{"compound": "cubic Cd3 Te4 Zn1", "space_group": "P-43m", "method": "r2SCAN+rVV10", "number of 4d electrons per cadmium atom in filled states": 10, "normalized first moment of the occupied Cd 4d projected density of states about the VBM [eV]": -8.33, "number of 3d electrons per zinc atom in filled states": 10, "normalized first moment of the occupied Zn 3d projected density of states about the VBM [eV]": -6.76, "number of 5s electrons per tellurium atom in filled states": 1.9, "normalized first moment of the occupied Te 5s projected density of states about the VBM [eV]": -10.87}
{"compound": "tetragonal Ba2 In1 Mo1 O6", "space_group": "I4/mmm", "method": "r2SCAN+U", "number of 4d electrons per molybdenum atom in filled states": 3.5, "normalized first moment of the occupied Mo 4d projected density of states about the VBM [eV]": -4.89, "number of 2p electrons per oxygen atom in filled states": 5.0, "normalized first moment of the occupied O 2p projected density of states about the VBM [eV]": -3.45}
{"compound": "tetragonal Bi2 Br1 O4 Yb1", "space_group": "P4/mmm", "method": "r²SCAN", "number of 6p electrons per bismuth atom in filled states": 1.4, "normalized first moment of the occupied Bi 6p projected density of states about the VBM [eV]": -3.57, "number of 2p electrons per oxygen atom in filled states": 5.0, "normalized first moment of the occupied O 2p projected density of states about the VBM [eV]": -2.58, "number of 4p electrons per bromine atom in filled states": 5.5, "normalized first moment of the occupied Br 4p projected density of states about the VBM [eV]": -1.83}
{"compound": "monoclinic Br4 Hg1 In1 Li1", "space_group": "C2/m", "method": "r2SCAN+rVV10", "number of 5d electrons per mercury atom in filled states": 10, "normalized first moment of the occupied Hg 5d projected density of states about the VBM [eV]": -4.23, "number of 5s electrons per indium atom in filled states": 0.9, "normalized first moment of the occupied In 5s projected density of states about the VBM [eV]": -6.89, "number of 5p electrons per indium atom in filled states": 1.5, "number of 4p electrons per bromine atom in filled states": 5.4}
{"compound": "orthorhombic Ag1 Pd1 Se4 Sn1", "space_group": "Imma", "method": "r²SCAN", "number of 4d electrons per silver atom in filled states": 9.8, "barycentre of the filled part of the Ag 4d band referenced to the Fermi energy [eV]": -4.20, "number of 4d electrons per palladium atom in filled states": 8.8, "barycentre of the filled part of the Pd 4d band referenced to the Fermi energy [eV]": -3.73, "number of 5s electrons per tin atom in filled states": 1.3, "barycentre of the filled part of the Sn 5s band referenced to the Fermi energy [eV]": -8.23}
{"compound": "K2Cu2ThSe4", "space_group": "C2/m", "method": "r2SCAN+rVV10", "number of 3p electrons per potassium atom in filled states": 6.0, "normalized first moment of the occupied K 3p projected density of states about the VBM [eV]": -14.45, "number of 3d electrons per copper atom in filled states": 9.8, "normalized first moment of the occupied Cu 3d projected density of states about the VBM [eV]": -1.99, "number of 6d electrons per thorium atom in filled states": 2.4, "number of 5f electrons per thorium atom in filled states": 0.7}
{"compound": "triclinic Au1 O6 Tm3", "space_group": "P-1", "method": "r²SCAN", "number of 5d electrons per thulium atom in filled states": 1.2, "normalized first moment of the occupied Tm 5d projected density of states about the VBM [eV]": -2.72, "number of 5d electrons per gold atom in filled states": 8.8, "normalized first moment of the occupied Au 5d projected density of states about the VBM [eV]": -3.86, "number of 2p electrons per oxygen atom in filled states": 4.9, "normalized first moment of the occupied O 2p projected density of states about the VBM [eV]": -2.17}
{"compound": "monoclinic Li1 Mn3 O8 Zn2", "space_group": "C2/m", "method": "r2SCAN+U", "number of 3d electrons per zinc atom in filled states": 9.9, "normalized first moment of the occupied Zn 3d projected density of states about the VBM [eV]": -5.57, "number of 3d electrons per manganese atom in filled states": 4.8, "normalized first moment of the occupied Mn 3d projected density of states about the VBM [eV]": -4.61, "number of 2p electrons per oxygen atom in filled states": 5.1, "normalized first moment of the occupied O 2p projected density of states about the VBM [eV]": -3.93}
{"compound": "cubic Al5 S8 Zn1", "space_group": "F-43m", "method": "r²SCAN", "number of 3d electrons per zinc atom in filled states": 10, "barycentre of the filled part of the Zn 3d band referenced to the Fermi energy [eV]": -9.34, "number of 3p electrons per aluminum atom in filled states": 1.6, "number of 3p electrons per sulfur atom in filled states": 4.8, "barycentre of the filled part of the S 3p band referenced to the Fermi energy [eV]": -5.90}
{"compound": "monoclinic Cr1 Te4 Zr1", "space_group": "P2/m", "method": "r2SCAN+rVV10", "number of 3d electrons per chromium atom in filled states": 4.9, "barycentre of the filled part of the Cr 3d band referenced to the Fermi energy [eV]": -1.92, "number of 4d electrons per zirconium atom in filled states": 2.9, "number of 5s electrons per tellurium atom in filled states": 1.8, "barycentre of the filled part of the Te 5s band referenced to the Fermi energy [eV]": -10.82, "number of 5p electrons per tellurium atom in filled states": 4.3}
{"compound": "orthorhombic Cl1 Cs2 F3 Pd1", "space_group": "Amm2", "method": "r²SCAN", "number of 2p electrons per fluorine atom in filled states": 5.7, "normalized first moment of the occupied F 2p projected density of states about the VBM [eV]": -3.46}
{"compound": "tetragonal Al1 Ca1 Cu2 Ga1", "space_group": "P4/nmm", "method": "r²SCAN", "number of 3p electrons per aluminum atom in filled states": 2.8, "barycentre of the filled part of the Al 3p band referenced to the Fermi energy [eV]": -2.44}
{"compound": "triclinic Na4Cu(P3O9)2·4H2O", "space_group": "P-1", "method": "r2SCAN+U", "number of 2p electrons per oxygen atom in filled states": 5.0, "normalized first moment of the occupied O 2p projected density of states about the VBM [eV]": -3.05}
{"compound": "Ho-123 (Ba2HoCu3O7)", "method": "r²SCAN", "number of 5p electrons per barium atom in filled states": 5.9, "barycentre of the filled part of the Ba 5p band referenced to the Fermi energy [eV]": -10.90, "number of 5d electrons per holmium atom in filled states": 1.2, "barycentre of the filled part of the Ho 5d band referenced to the Fermi energy [eV]": -3.76, "number of 3d electrons per copper atom in filled states": 9.2, "barycentre of the filled part of the Cu 3d band referenced to the Fermi energy [eV]": -2.81}
{"compound": "tetragonal Nb2 Sb1 Ta1", "space_group": "P4_2/mmc", "method": "r²SCAN", "number of 5p electrons per antimony atom in filled states": 3.4, "barycentre of the filled part of the Sb 5p band referenced to the Fermi energy [eV]": -4.36}
{"compound": "triclinic C12H8Cl2CoN4S2", "space_group": "P-1", "method": "r2SCAN+rVV10", "number of 1s electrons per hydrogen atom in filled states": 0.6, "normalized first moment of the occupied H 1s projected density of states about the VBM [eV]": -7.12, "number of 3p electrons per sulfur atom in filled states": 4.3, "normalized first moment of the occupied S 3p projected density of states about the VBM [eV]": -3.06, "number of 3p electrons per chlorine atom in filled states": 5.0, "normalized first moment of the occupied Cl 3p projected density of states about the VBM [eV]": -4.74}